Simulation summary

At the r2SCAN level, Ti2S (P63/mmc) shows a frequency of the lowest Γ-point optical mode (negative values denote imaginary frequencies) of 117.1 cm⁻¹.
At the optB88-vdW level, KNbO3 (P4mm) (-1.5% uniaxial strain along [001]) shows a frequency of the lowest Γ-point optical mode (negative values denote imaginary frequencies) of -169.6 cm⁻¹.
At the MACE-MPA-0 (machine-learned potential) level, tetragonal Mg2GeS4 (#121) shows a frequency of the lowest Γ-point optical mode (negative values denote imaginary frequencies) of 100.6 cm⁻¹.
According to CHGNet 0.3.0 (machine-learned potential), β-magnesium silver antimonide (#129) ((100)-plane biaxial strain: +0.75%) has a frequency of the lowest Γ-point optical mode (negative values denote imaginary frequencies) of 42.58 cm⁻¹.
At the HSE06 level, orthorhombic Na2InGaH4 (#38) (+2.4% strain along [001], no Poisson relaxation) shows a frequency of the lowest Γ-point optical mode (negative values denote imaginary frequencies) of -41.00 cm⁻¹.
At the PBEsol level, Cu2GeTe3 (Imm2) (-2% biaxial strain in the (010) plane) shows a frequency of the lowest Γ-point optical mode (negative values denote imaginary frequencies) of 42.53 cm⁻¹.
At the PBEsol level, tetragonal Ni4PdPt3 (#139) shows a frequency of the lowest Γ-point optical mode (negative values denote imaginary frequencies) of 53.30 cm⁻¹.
According to r2SCAN, trigonal Li3Lu2ScSe6 (#162) has a frequency of the lowest Γ-point optical mode (negative values denote imaginary frequencies) of 71.38 cm⁻¹, an average ε∞ of 6.577, a long-wavelength index of refraction (isotropic average) of 2.565 and a double refraction (ne − no) of -0.297.